## Rb₂AlCrO₄ [No. 5]
GGA-PBE results
D_calc: 3.95 g/cm3
ΔE vs. competing phases: 143 meV per atom
cohesive energy E_c: 4.70 eV/atom

## TcP [No. 62]
r²SCAN results
D_calc: 7.91 g/cm3
ΔE vs. competing phases: -49 meV per atom
cohesive energy E_c: 5.46 eV/atom
N(E_F): 0.69 per eV per atom